DFT results

Compound  Space group  Case  Functional  Remark  Result
Ba3Sr3Bi2N2  P63/mmc  -  r2SCAN+rVV10  -  m$_{e}$* 0.52 m₀
Sc$_{6}$Sn$_{2}$Ge (scandium tin germanide)  P-62m  -  r²SCAN  -  C$_{abs}$/V of a small sphere in water (400–700 nm) 16 μm²/μm³; C$_{abs}$/V of a small sphere in water (700–1350 nm) 4.8 μm²/μm³
Na2SnGeI6  R3  -  GGA-PBEsol  -  mass density 4.461 g/cc; ⟨d$_{NN}$⟩ 3.027 Å; unit cell dimension a 7.810 Å; c 21.11 Å; mean bond length between the I site and its 4 nearest neighbours 3.127 Å
La2Zn4Ga3Al  P-4m2  -  r²SCAN  -  shortest Zn–Ga distance 2.48 Å; shortest Zn–Al distance 2.58 Å; shortest La–Ga distance 3.26 Å
Ni(001) coating on YOF(0001)  -  -  r2SCAN+rVV10 with HSE06 band edges  -  Schottky barrier to the conduction band 2.94 eV
CsGaH$_{3}$ (cesium gallium hydride)  P-1  neutral Ga monovacancy, in the gallium-rich limit  r²SCAN  -  E$_{f}$ 1.9 eV
MgZn3Se4  Cm  Cm order with 46% unlike pairs  GGA-PBEsol  -  total energy minus that of the Cm configuration in which 42% of pairs are unlike -1.460 meV per atom
NaBr(100) [Fm-3m] on top of CdTe(100) [F-43m]  -  -  r2SCAN+rVV10 with HSE06 band edges  -  valence band lineup (NaBr measured from CdTe) -2.12 eV; conduction band lineup (NaBr measured from CdTe) 1.93 eV
AuBe5-type ZrNi5  F-43m  -  GGA-PBE  -  mean atomic volume 13 Å3/atom
CaAlSbO  P6$_{3}$mc  -  SOGGA11  -  lowest zone-center optical phonon frequency (negative if imaginary) 48.22 1/cm
4H-SiC with an a-Sc$_{0.5}$Si$_{0.5}$O$_{1.07}$N$_{0.46}$ overlayer  -  -  r²SCAN  a learned potential made the glass  dielectric film density 3.062 g/cc; ion-clamped dielectric constant of the insulator 3.646
3C-silicon carbide  -  P-vacancy pair (P$_{\mathrm{Si}}$–V$_{\mathrm{Si}}$)  HSE06  P_Si–v_Si can rearrange into a lower defect  μ$_{spin}$(q = -1) 2 μ_B
AgZnAs (silver zinc arsenide)  P6$_{3}$mc  -  GGA-PBEsol  without LO-TO splitting  top zone-centre optical mode 228 1/cm
BaTa$_{2}$Se$_{6}$ (barium tantalum selenide)  C2/m  -  PET-MAD-S 1.6 (machine-learned potential)  -  arithmetic mean of the Voigt and Reuss shear moduli 13.48 GPa; Young's modulus (Voigt–Reuss–Hill average) 35.63 GPa; largest normal-mode wavenumber at the simulation cell's Brillouin-zone center 280.9 1/cm; VRH Poisson's ratio 0.321; longitudinal acoustic velocity (polycrystalline average) 2.956 km s⁻¹; transverse elastic wave velocity in the polycrystal 1.517 km s⁻¹
CsH$_{2}$Br$_{3}$  C2/c  -  r2SCAN+rVV10  -  size of the H NMR quadrupolar coupling C$_{Q}$ 0.061 MHz; highest pure quadrupole resonance frequency of hydrogen 0.046 MHz
LaCo$_{2}$As$_{3}$ (lanthanum cobalt arsenide)  P-1  -  r2SCAN+rVV10  -  mass density 7.17 g/cc; formation energy ΔE$_{cp}$ relative to the most competing phases 75 meV per atom; cohesive energy E$_{c}$ 4.59 eV/atom; density of states at the Fermi level 0.26 per eV per atom
Pr5Ni19  R-3m  -  r²SCAN  -  total mag. moment w/o 4f contribution 5.05 μB per formula unit; non-4f contribution to the magnetisation 0.17 T; P(E$_{F}$) in % without 4f magnetic moments -36
intermetallic Y$_{3}$Ag$_{4}$In$_{2}$  C2/m  -  r²SCAN  -  4d-projected electron count per Y site in the occupied bands 2.0; yttrium 4d band centre (filled states only, Fermi level at zero) -2.02 eV; 4d-projected electron count per Ag site in the occupied bands 9.7; silver 4d band centre (filled states only, Fermi level at zero) -5.04 eV; 5s-projected electron count per In site in the occupied bands 1.3; indium 5s band centre (filled states only, Fermi level at zero) -5.87 eV
double perovskite Cs$_{2}$NaSmCl$_{6}$  -  hole carriers  HSE06  -  peak thermoelectric power factor per relaxation time at 300 K 28 ×10¹⁰ W/(m K² s); peak thermoelectric power factor per relaxation time at 600 K 43 ×10¹⁰ W/(m K² s); peak thermoelectric power factor per relaxation time at 900 K 51 ×10¹⁰ W/(m K² s)
Sr$_{2}$SnS$_{3}$ (strontium tin sulfide)  Immm  -  r2SCAN+rVV10  has imaginary modes; without LO-TO splitting  top zone-centre optical mode 234 1/cm
Ba$_{2}$InO$_{3}$Br  P4/nmm  (001) biaxial strain, ε = -2%  GGA-PBEsol  -  lowest zone-center optical phonon frequency (negative if imaginary) 37.63 1/cm; direction-averaged optical dielectric constant 4.407; mean long-wavelength refractive index 2.099; birefringence (n$_{e}$ − n$_{o}$) -0.002
Ga2Se5  I4/m  -  r2SCAN and r2SCAN+rVV10  -  electronic dielectric constant 9.68; ionic contribution to the dielectric constant 13.7; refractive index 3.11; birefringence 0.596; reflectivity below the band gap 0.264; electronic polarizability α$_{e}$ 30.2 Å³ per formula unit
AgCuIn2Sn2S8  Imm2  -  r²SCAN  -  electronic dielectric constant 8.22; ionic contribution to the dielectric constant 5.43; refractive index 2.87; birefringence 0.026; reflectivity below the band gap 0.233; electronic polarizability α$_{e}$ 51.3 Å³ per formula unit
Tb$_{3}$ONSe$_{2}$  C2/m  F-on-O substitution  r2SCAN with HSE06 band edges  further charges may be stable; 4f levels left out  trap level E$_{t}$ − E$_{v}$ (+1/0) 2.88 eV; donor ionization energy (+1/0) 0.06 eV
Fr$_{2}$LiPuBr$_{6}$ (francium lithium plutonium bromide)  Fm-3m  -  r2SCAN+U  -  Pu-projected spin moment magnitude from a calculation with spin-orbit coupling 4.63 μ_B; net spin moment μ$_{S}$ from a spin-orbit calculation 4.85 μB per formula unit
strontianite (strontium carbonate)  -  O monovacancy, Wyckoff 8d, x = 0.09, y = 0.03, z = 0.82  HSE06  -  trap level E$_{t}$ − E$_{v}$ (-1/-2) 5.91 eV; trap depth E$_{c}$ − E$_{t}$ (-1/-2) 0.53 eV
LaZrNi2Ge2  P-3m1  neutral Ge vacancy, 24-atom cell  GGA-PBEsol  -  electronic density of states near the Fermi level (within about 0.4 eV) 0.670 states/eV per atom
ZnInPTe  R3m  -  r2SCANh  -  net magnetization 0.0 Bohr magnetons per atom
Ca$_{2}$MgO$_{3}$ (calcium magnesium oxide)  P-3m1  hole carriers  HSE06 with spin–orbit coupling  -  absolute Seebeck coefficient S(T = 600 K) at doping level N = 1e+18 cm⁻³ 711 uV/K; absolute Seebeck coefficient S(T = 600 K) at doping level N = 1e+19 cm⁻³ 514 uV/K; absolute Seebeck coefficient S(T = 600 K) at doping level N = 1e+20 cm⁻³ 323 uV/K; absolute Seebeck coefficient S(T = 600 K) at doping level N = 1e+21 cm⁻³ 162 uV/K
Sr$_{2}$Al$_{6}$O$_{11}$ (strontium aluminum oxide)  Pnnm  -  HSE06  -  calculated E$_{g}$ (direct) 5.93 eV
CsSr$_{2}$Br$_{5}$ (cesium strontium bromide)  Immm  -  r2SCAN+rVV10  -  average Bader volume per Cs atom 40.2 Å3; average Bader volume per Sr atom 19.2 Å3; average Bader volume per Br atom 40.7 Å3
Na$_{2}$CuCoSe$_{2}$ (sodium copper cobalt selenide)  Pmma  double counting: fixed, bands: r2scan, kelvin: 600  r2SCAN+DMFT at 600 K with no U on the anions and a fixed double counting  -  DMFT magnetic-ion character of the band-edge states (lesser of the two edge values, 0 if there is no gap or a broad band defines it) 53 %